With HSE06 + SOC, we obtain for electrons in Cd2Os(CN)6 in P-31m a Seebeck coefficient at 600 K (doping 1e+18 per cm³) of -558 μV/K, a Seebeck coefficient at 600 K (doping 1e+19 per cm³) of -363 μV/K, a Seebeck coefficient at 600 K (doping 1e+20 per cm³) of -191 μV/K and a Seebeck coefficient at 600 K (doping 1e+21 per cm³) of -108 μV/K.